Calculated properties

According to r2SCAN, orthorhombic Mo8TaV3 (Cmmm, orthorhombic) has an energy above hull (E_hull) of 41 meV/atom, an atomization energy per atom of 5.69 eV atom⁻¹, a total DOS at the Fermi energy of 0.57 per eV per atom, a γ_band of 16.1 mJ/(mol K²), a ρ_calc of 10.03 g cm⁻³ and a spin-orbit-corrected formation energy per atom of -0.103 eV atom⁻¹.

At the r2SCAN+rVV10 level, TiTa2Te6 (C2/m) shows an energy above hull (E_hull) of 30 meV/atom, an atomization energy per atom of 4.60 eV atom⁻¹, a total DOS at the Fermi energy of 0.61 per eV per atom, a γ_band of 12.87 mJ/(mol K²), a ρ_calc of 7.81 g cm⁻³ and a spin-orbit-corrected formation energy per atom of -0.529 eV atom⁻¹.

At the r2SCAN level, Ba3Rh2Ga4 (C2/m) shows an energy above hull (E_hull) of 90 meV/atom, an atomization energy per atom of 3.69 eV atom⁻¹, a total DOS at the Fermi energy of 0.63 per eV per atom, a γ_band of 13.32 mJ/(mol K²) and a ρ_calc of 6.30 g cm⁻³.

According to r2SCAN, cubic Ba2S6VZr (Fm-3m, cubic) has an energy above hull (E_hull) of 93 meV/atom, an atomization energy per atom of 5.03 eV atom⁻¹, a total DOS at the Fermi energy of 0.28 per eV per atom, a γ_band of 6.5 mJ/(mol K²) and a ρ_calc of 4.34 g cm⁻³.